Calculated properties

crystal & space group & theory & result \\
\hline
Rb3BiCl6 & P21/c & r2SCAN + SOC & r2SCAN-calculated gap including spin-orbit effects 3.41 eV \\
Na2V3Br8 & R-3m & r2SCAN+U+rVV10 & total magnetic moment per atom 0.0 μB per atom \\